Computed values

When BaZnInSn2 in No. 119 is calculated with r2SCAN, the K0 is 43 GPa.

When Sc6Sb5Se in C2/m is calculated with r2SCAN, the plasma energy is 3.01 eV, the square root of the mean-square Fermi velocity is 6.05 ×10⁵ m/s, the ρ0λ product is 33.5 ×10⁻¹⁶ Ω m², the ωp,min is 2.96 eV, the highest plasma frequency ωp in any direction is 3.09 eV and the ρλ product along the best axis is 31.1 ×10⁻¹⁶ Ω m².

When Mg3Ir5B2 in No. 127 is calculated with r2SCAN, the Ir 5d partial density of states at the Fermi level per eV per Ir atom is 0.36 and the B 2p partial density of states at the Fermi level per eV per B atom is 0.18.

We ran PET-MAD-S 1.6 (machine-learned potential) on Zr2Ru3In in No. 123 and found that its enthalpy of formation is -0.55 eV/atom.

When C4H9Cl2N3Pt in No. 15 is calculated with r²SCAN+rVV10, the enthalpy of formation is -0.33 eV/atom.

We ran r2SCAN on Sc6Pt2S in No. 14 and found that its Js is 0.032 T and its spin polarization ratio at the Fermi level is -3 %.

We ran HSE06 on Au at an interstitial site in Ta2O5 glass (remark: this method missed its lab check; a learned potential made the glass; often inside a band) and found that its standard deviation over sites of the vertical charge transition level above the VBM, charge +2 to +3 is 0.34 eV.

When CaZnGeS4 in No. 82 is calculated with PBEsol, the K0 is 39 GPa.

We ran r2SCAN on Lu2Ti2O7 in No. 12 and found that its rms vibrational amplitude of Lu in the a direction at 298 K is 0.070 Å, its Lu rms displacement from equilibrium along b, ⟨u_b²⟩^(1/2), at 298 K is 0.077 Å, its u_rms of Lu along c at 298 K is 0.079 Å, its rms vibrational amplitude of Ti in the a direction at 298 K is 0.081 Å, its Ti rms displacement from equilibrium along b, ⟨u_b²⟩^(1/2), at 298 K is 0.082 Å and its u_rms of Ti along c at 298 K is 0.072 Å.

When Li on the Mg site in majindeite (Mg2Mo3O8) (Wyckoff position 2b at (1/3, 2/3, 0), growth conditions that minimize the defect formation energy) is calculated with r²SCAN with HSE06 band edges (remark: further charges may be stable), the formation energy with the Fermi level at midgap is 0.48 eV.

We ran r2SCAN on Y3Mg4Ag4 in No. 71 and found that its volume per atom is 23.1 Å3/atom.

We ran r2SCAN on Ti6InBi in No. 200 and found that its logarithmic volume derivative of the magnetic moment is 0.54 and its bulk modulus of elasticity is 108 GPa.

When RuSbO4 in No. 14 is calculated with r2SCAN, the size of the spin moment per ruthenium atom with spin-orbit interaction included is 0.57 μB.

When NaSnSiN3 in No. 9 (NSP calculation) is calculated with r²SCAN+rVV10, the volume per atom is 12.8 Å3/atom.

When P42/nmc HfO2(101) on Cmcm Al2TiO5(010) is calculated with r²SCAN+rVV10, the work of separation per unit area is 1.85 J/m², the d_min (film–substrate) is 1.83 Å and the interface dipole barrier is -0.70 eV.

When Y3Sc2Mg2 in No. 65 is calculated with r2SCAN, the Y 4d partial density of states at the Fermi level per eV per Y atom is 0.83 and the Sc 3d partial density of states at the Fermi level per eV per Sc atom is 0.61.